Sr3Tm2Si5 [P21/m] was studied in r2SCAN, where its volume of the conventional unit cell (20 atoms) equals 488.2 Å³. Within PBE, Al10CuPt4 [I4/mmm, No. 139] is found to have a volume of the conventional unit cell of 517.6 Å³, a number of atoms in the cell of 30 and a volume per atom of 17.25 Å³.